Computed values

ordered Hf0.5Ti0.5C (space group R-3m, No. 166) | r2SCAN meta-GGA | resistivity at 300 K of a square wire 8 nm wide in r2SCAN: 45.3 μΩ cm